Calculated properties

* Ga₈As₇N (F4̄3m), hole-type charge carriers: r²SCAN + SOC (remark: The undoped crystal's own electrons and holes change the coefficient by 10 μV/K or more up to 10²⁰ per cm³ at 300 K, up to 10²⁰ at 600 K and up to 10²⁰ at 900 K, and the second set's often at heavier doping and lower temperature too. Those values, of which some even have their sign reversed, hang on the overlap, and on giving electrons and holes the same relaxation time. r2SCAN can close a real gap. HSE06 gives these bands no gap) thermoelectric power (TEP) at 300 K with doping of 1e+18 per cubic centimetre -37 μV/K, thermoelectric power (TEP) at 300 K with doping of 1e+19 per cubic centimetre -29 μV/K, thermoelectric power (TEP) at 300 K with doping of 1e+20 per cubic centimetre 51 μV/K, thermoelectric power (TEP) at 300 K with doping of 1e+21 per cubic centimetre 47 μV/K
* Cu3VSe4 (P-43m), holes: r²SCAN + SOC (remark: The undoped crystal's own electrons and holes change the coefficient by 10 μV/K or more up to 10¹⁸ per cm³ at 900 K, and the second set's often at heavier doping and lower temperature too. Those values hang on the gap, and on giving electrons and holes the same relaxation time. r2SCAN usually makes a gap too narrow. HSE06 gives these bands a gap of 1.69 eV) thermoelectric power (TEP) at 300 K with doping of 1e+18 per cubic centimetre 552 μV/K, thermoelectric power (TEP) at 300 K with doping of 1e+19 per cubic centimetre 356 μV/K, thermoelectric power (TEP) at 300 K with doping of 1e+20 per cubic centimetre 181 μV/K, thermoelectric power (TEP) at 300 K with doping of 1e+21 per cubic centimetre 65 μV/K